Within PBEsol+D3, triclinic GaAlSTeSe (space group P1) is found to have a unit cell volume of 249.7 Å³ and a number of formula units Z of 2.

Within PBEsol, SnGe2Si5 (space group P3m1) is found to have a unit cell volume (8 atoms) of 178.0 Å³.